Within r2SCAN, Sr6YGa(BO3)6 (R-3, No. 148) is found to have a Δa/a0 in percent at a ΔV/V0 of 1% of 0.40 and a Δc/c (%) per 1% ΔV/V of 0.19.
Within r2SCAN+rVV10 shifted to the HSE06 gap, C7H9CuIN (C2/c) is found to have a static refractive index n(0) of 1.86, an ε_inf of 3.46, a n(589 nm) of 1.92, an optical birefringence (λ → ∞) of 0.213, a birefringence at 589 nm of 0.241 and an absorption threshold for vertical transitions at α = 1 μm⁻¹ of 3.14 eV.
Mobile electrons in Ag2HgGeTeSe3 (Cm, No. 8) was studied in r2SCAN with spin–orbit coupling (remark: The undoped crystal's own electrons and holes change the coefficient by 10 μV/K or more up to 10¹⁸ per cm³ at 300 K, up to 10¹⁹ at 600 K and up to 10¹⁹ at 900 K, and the second set's often at heavier doping and lower temperature too. Those values hang on the gap, and on giving electrons and holes the same relaxation time. r2SCAN usually makes a gap too narrow. HSE06 gives these bands a gap of 0.35 eV), where its 600 K Seebeck coefficient when doped to 1e+18 carriers per cubic centimeter equals -44 μV/K, its 600 K Seebeck coefficient when doped to 1e+19 carriers per cubic centimeter equals -83 μV/K and its 600 K Seebeck coefficient when doped to 1e+20 carriers per cubic centimeter equals -88 μV/K.
CuAgAuZn3 (P21/m) was studied in r2SCAN, where its Cu 3d contribution to N(EF) in states per eV per Cu atom equals 0.068, its Ag 4d contribution to N(EF) in states per eV per Ag atom equals 0.039, its Au 5d contribution to N(EF) in states per eV per Au atom equals 0.064 and its Zn 3d contribution to N(EF) in states per eV per Zn atom equals 0.006.
Within r2SCAN+rVV10, the (010) surface of Hg2ZnTe3 (Cc) (ending in Te over HgZnTe) is found to have a scalar surface stress ½ Tr f (positive if tensile) of 0.4 N/m.
Within r2SCAN+rVV10, glassy In0.43Ge0.22Sn0.19Si0.16O1.78 (remark: a learned potential made the glass) is found to have a constant-volume specific heat (harmonic approximation, 500 K) of 0.501 J g⁻¹ K⁻¹ and a constant-volume specific heat (harmonic approximation, 600 K) of 0.520 J g⁻¹ K⁻¹.
Within PBEsol, BaSrSc2Se6 (Cm, No. 8) (remark: doubtful) is found to have a conduction-band effective mass of 1.05 m0.
Within r2SCAN, Cu4AuGa (Pmmn, No. 59) is found to have a D(EF) of 0.29 per eV per atom.